formula; space group; theory; remark; result
monoclinic MgAg2GeS4; Pc, no. 7; r2SCAN+rVV10; -; net moment per formula unit 0.00 μB
rhombohedral Rh2Ge3Te3; R-3, no. 148; r2SCAN+rVV10; -; total spin moment 0.00 μB/formula unit
tetragonal EuFCl; P4/nmm, no. 129; PBEsol; -; net moment 7.00 μB/formula unit
Mn2SiO4; Pnma; HSEsol; in its own antiferromagnetic order; magnetic moment 0.00 μB/formula unit
trigonal Sn2AuCo3; P-3m1, no. 164; HSE06; another spin order may be lower; total spin moment 4.28 μB per formula unit
orthorhombic Hf2SrBaO6; Pmn21, no. 31; r2SCAN; -; net magnetisation 0.00 μB per formula unit
tetragonal Al2CuCo3; P4mm, no. 99; optB88-vdW; another spin order may be lower; net magnetic moment 2.41 μB per formula unit
monoclinic Ga2CuSi2; P2/c, no. 13; r2SCAN; -; M_tot per f.u. 0.00 Bohr magnetons
hexagonal SnZr2; P63/mmc, no. 194; PBEsol; -; magnetic moment 0.00 μB per formula unit
SrAg2GeSe4; I-4; HSE06; -; M_tot per f.u. 0.00 Bohr magnetons
ψ-In2Au3; -; r2SCAN; -; net magnetic moment 0.00 μB/formula unit
Tm5Ni2Pd; I4/mcm; r2SCAN; 4f moments left out; magnetic moment per formula unit 0.00 μB
monoclinic Zr2NiCu2F14; C2/m, no. 12; PBE+U; another spin order may be lower; total spin moment 1.99 μB per formula unit
Cs2VOF4·H2O; C2/c; r2SCAN+U; -; magnetic moment per formula unit 1.00 μB
trigonal MnTi2F9; P-3m1, no. 164; TM; -; total magnetic moment 6.0 μB/formula unit
Li3Fe2GaO6; P-3m1; r2SCAN+U; -; total magnetic moment per formula unit 0.00 μB
monoclinic InMg2CuSe4; Cm, no. 8; HSE06; -; total magnetic moment 0.00 μB/formula unit
orthorhombic PdTeO4; Pbcn, no. 60; r2SCAN; -; magnetic moment 0.00 μB/formula unit
rhombohedral PbGeO3 (lead metagermanate); R-3, no. 148; r2SCAN; -; total spin moment per formula unit 0.00 μB
KSn3SbTe5; R3m; r2SCAN+rVV10; -; total spin moment 0.00 μB/formula unit
cubic CoRhMnSi; F-43m, no. 216; PBEsol+SOC; -; total spin moment per formula unit 4.99 μB
orthorhombic AlGa2InO6; Pna21, no. 33; r2SCAN; -; magnetic moment 0.00 μB per formula unit
EuRh2B2; I4/mmm; PBE; -; total spin moment 6.89 μB per formula unit
rhombohedral HoOBr (holmium oxybromide); R-3m, no. 166; r2SCAN+rVV10; 4f moments left out; total spin moment 0.00 μB/formula unit
Na2WSe4; Pnma; r2SCAN+rVV10; -; total magnetic moment 0.00 μB per formula unit
monoclinic ZnS2C2N2; C2/m, no. 12; r2SCAN; -; magnetic moment 0.00 μB/formula unit
hexagonal RhCa6Sb2; P-62m, no. 189; r2SCAN+rVV10; -; magnetic moment per formula unit 1.70 μB
Rb3ThPu2S6; C2/m; r2SCAN+rVV10; -; magnetic moment per formula unit 11.00 μB
rhombohedral EuSrO2; R-3m, no. 166; r2SCAN; the magnetic order is undecided; total spin moment 7.0 μB/formula unit
K3SbSe4; I-43m; r2SCAN+rVV10; -; magnetic moment per formula unit 0.00 μB
trigonal PtNpPH; P3m1, no. 156; r2SCAN; -; magnetic moment 3.8 μB/formula unit
cubic PdFe3O; Pm-3m, no. 221; optB86b-vdW+SOC; another spin order may be lower; net magnetic moment 7.98 μB/formula unit